Computed values

PBEsol+DMFT gives Ni4 Pt3 [R3, rhombohedral] an electronic specific-heat coefficient γ of 65.443 mJ/(mol K²). PBEsol+DMFT predicts that Al1 Nb2 Ru4 Ti1 [R$\bar{3}$m, rhombohedral] has an electronic specific-heat coefficient γ of 7.480 mJ/(mol K²). PBEsol+DMFT gives Cu1 Ni1 Pt1 [Imma, orthorhombic] (pressure: 4.5 GPa) an electronic specific-heat coefficient γ of 26.361 mJ/(mol K²). PBEsol+DMFT gives Al3 Ni2 Ru1 [P$\bar{3}$m1, trigonal] (+0.75% (11$\bar{2}$0) biaxial strain) an electronic specific-heat coefficient γ of 8.076 mJ/(mol K²).